Computed values

According to rVV10, rhombohedral ordered Zr0.75Ti0.25S2 [R-3m, no. 166] has a unit cell volume (hexagonal axes) of 820.8 Å³ and a number of atoms in the cell of 36.
According to PBEsol, rhombohedral ordered In0.75Al0.25As [R-3m, no. 166] has a unit cell volume (hexagonal axes) of 516.1 Å³ and a number of atoms in the cell of 24.
According to PBEsol, monoclinic LaO6Y3 [Cm, no. 8] has a unit cell volume (Z = 2) of 278.7 Å³.
According to r2SCAN+rVV10, monoclinic CrO7Pt2 [P21, no. 4] has a unit cell volume (Z = 2) of 264.8 Å³ and a volume per atom of 13.24 Å³.
At the PET-OMat-S (machine-learned potential) level, hexagonal Co6FeGe [P-6m2, no. 187] shows a unit cell volume of 88.17 Å³ and a number of atoms in the cell of 8.
According to CHGNet 0.3.0 (machine-learned potential), cubic CoF6KRb [F-43m, no. 216] has a unit cell volume of 610.9 Å³ and a number of formula units Z of 4.
According to r²SCAN, Rb3Ga4Al5 [I-4m2] has a unit cell volume (Z = 2) of 626.9 Å³.
At the r2SCAN+SOC level, Fr2Na3I2Br3 [C2/m] shows a unit cell volume of 791.1 Å³ and a number of formula units Z of 2.